Calculations on Ra2MnTaO6 in I4/mmm, tetragonal with r²SCAN+U yield a mean Bader basin volume (Ra) of 23.6 Å³, a mean Bader basin volume (Mn) of 8.6 Å³, a mean Bader basin volume (Ta) of 9.0 Å³ and a mean Bader basin volume (O) of 12.8 Å³. Calculations on AlNbO4 in Pbcn with DFT-r2SCAN yield a rms displacement along one axis at 298 K (Al) of 0.060 Å, a rms displacement along one axis at 298 K (Nb) of 0.056 Å and a rms displacement along one axis at 298 K (O) of 0.065 Å. Calculations on Ba2SnRuO6 in Fm-3m, cubic with DFT-r2SCAN yield an energy of formation of -2.19 eV/atom. With DFT-PBEsol, we obtain for TaCo5 in Cmmm (on the lattice of TaRh5) a density of states within about 0.2 eV of the Fermi level of 1.101 states/eV per atom, a spin polarisation near the Fermi level of -63.09 % and a largest spin moment on one atom of 1.638 μB. Calculations on CrPt6Al in P4/mmm, tetragonal with DFT-r2SCAN yield a wavelength (dip in reflectance) of 500 nm and a reflectance (dip in reflectance) of 58 %. With DFT-r2SCAN, we obtain for K2GeO2S in C2/m a hole mass (at 10° from the normal to the ab plane) of 2.2 m_e, a hole mass (at 10° from a) of 5.2 m_e and a hole mass (along b) of 10 m_e. With r²SCAN+rVV10, we obtain for KMgSnSbO6 in P-3 a volume of 13.3 Å³/atom. With DFT-r2SCAN, we obtain for MgCuAs2 in Fmmm, orthorhombic a wavelength (dip in reflectance) of 590 nm and a reflectance (dip in reflectance) of 33 %.